Simulation summary

Compound & Space group & Method & Saturation magnetisation μ_0M_s [T] & P(EF) [%] \\
\hline
CoAgI₄ & No. 82 & r2SCAN+U+rVV10 & 0.12 & 59 \\